Computed values

We ran r2SCAN+U on barium indate (Ima2, no. 46) and found that its net magnetization is 0.0 μ_B/atom.
We ran r²SCAN on MnPdPt$_{2}$ (P4/mmm, no. 123) and found that its net magnetization is 1.2 μ_B/atom.
We ran r²SCAN on Li$_{3}$BiS$_{3}$ (P$\bar{3}$1m, no. 162) and found that its net magnetization is 0.0 μ_B/atom.
When Nd2GeO5 (P21/c) is calculated with r²SCAN (remark: 4f moments left out), the net magnetization is 0.0 μ_B/atom.
When CoZnSn$_{2}$O$_{6}$ (R3, no. 146) is calculated with LDA, the net magnetization is 0.3 μ_B/atom.
When TiRhIrAl (F-43m) is calculated with r²SCAN, the net magnetization is 0.2 μ_B/atom.
When Cu$_{2}$AsO$_{4}$ (I4$_{1}$/amd, no. 141) is calculated with r²SCAN, the net magnetization is 0.1 μ_B/atom.
We ran r²SCAN on Ti$_{3}$ON (Pm, no. 6) and found that its net magnetization is 0.0 μ_B/atom.
We ran r²SCAN on SrCrSnAs$_{2}$ (C2/m, no. 12) and found that its net magnetization is 0.0 μ_B/atom.
When Lu$_{6}$MgSnO$_{12}$ (R$\bar{3}$, no. 148) is calculated with HSE06, the net magnetization is 0.0 μ_B/atom.
When TiVW$_{2}$ (Immm, no. 71) is calculated with r²SCAN, the net magnetization is 0.0 μ_B/atom.
We ran r2SCAN+rVV10 on Cs$_{2}$CoCrS$_{4}$ (Fddd, no. 70) and found that its net magnetization is 0.1 μ_B/atom.
When Na$_{2}$SrCoO$_{4}$ (I$\bar{4}$, no. 82) is calculated with r2SCAN+U, the net magnetization is 0.0 μ_B/atom.
We ran r²SCAN on Ac$_{2}$MoO$_{6}$ (I4$_{1}$/acd, no. 142) and found that its net magnetization is 0.0 μ_B/atom.
We ran r2SCAN+U on TiV$_{7}$O$_{12}$ (P1, no. 1) and found that its net magnetization is 0.0 μ_B/atom.
We ran r²SCAN on CaTh3C6 (R3c) and found that its net magnetization is 0.0 μ_B/atom.
We ran HSEsol on ordered Mg$_{0.25}$Cd$_{0.25}$Zn$_{0.5}$Te (I$\bar{4}$2m, no. 121) and found that its net magnetization is 0.0 μ_B/atom.
When La$_{4}$Cu$_{3}$Au (Pmm2, no. 25) is calculated with r²SCAN, the net magnetization is 0.0 μ_B/atom.
When RbAg$_{2}$FeV$_{2}$O$_{8}$ (P$\bar{3}$, no. 147) is calculated with r2SCAN+U, the net magnetization is 0.0 μ_B/atom.
We ran r²SCAN on Ca$_{3}$Co$_{2}$Cu$_{2}$As$_{4}$ (P$\bar{3}$m1, no. 164) and found that its net magnetization is 0.0 μ_B/atom.
We ran PBEsol on Mn3InGaAl (Pm, no. 6) and found that its net magnetization is 1.2 μ_B/atom.
We ran r2SCAN+rVV10 on Y$_{3}$ZrO$_{6}$ (R$\bar{3}$, no. 148) and found that its net magnetization is 0.0 μ_B/atom.
When ScIrSb (F$\bar{4}$3m, no. 216) is calculated with r²SCAN, the net magnetization is 0.0 μ_B/atom.
When Ni$_{5}$Zn (Cmmm, no. 65) is calculated with r²SCAN, the net magnetization is 0.5 μ_B/atom.